{"compound": "MgZnHg2SeTe3", "space_group": "Pm, #6", "method": "vdW-DF2", "remark": "doubtful: it includes the strain energy of another functional's geometry", "total-energy difference E − E(ordered Pmm2) [meV atom⁻¹]": -2.946}